KLa₂TaS₄O₂ (P1̄) / HSE06 / computed band gap: 2.4 eV
CeUN₂H (P4/nmm) / HSE06 / computed band gap: 0.0 eV
ScZn₃InO₆ (R3m) / DSH / computed band gap: 3.7 eV
Ba₄Ge₂Te₅Se₃ (P1) / HSE06 / computed band gap: 1.5 eV